Calculated properties

[r2SCAN+rVV10 and r2SCAN] SrAs (P-62m, no. 189): effective LO phonon energy ħω_LO = 23 meV
[r2SCAN+rVV10 and r2SCAN] Ba4SbAsO (I4mm, no. 107): effective LO phonon energy ħω_LO = 21 meV
[DFT (r2SCAN)] Hg2PO3F (Ibam, no. 72): effective LO phonon energy ħω_LO = 34 meV
[DFT (r2SCAN)] chalcopyrite MgSiN2: effective LO phonon energy ħω_LO = 103 meV
[DFT (r2SCAN)] alpha-SbO2: effective LO phonon energy ħω_LO = 62 meV
[DFT (r2SCAN)] Ruddlesden–Popper NaNdTiO4 (P4/nmm, no. 129): effective LO phonon energy ħω_LO = 65 meV
[DFT (r2SCAN)] chalcopyrite CuBS2: effective LO phonon energy ħω_LO = 68 meV
[r2SCAN+rVV10 and r2SCAN] 3R-WSe2 (R3m): effective LO phonon energy ħω_LO = 32 meV
[DFT (r2SCAN)] CuPS3 (C2/m, no. 12): effective LO phonon energy ħω_LO = 43 meV
[r2SCAN+rVV10 and r2SCAN] spinel Ho2CdS4: effective LO phonon energy ħω_LO = 36 meV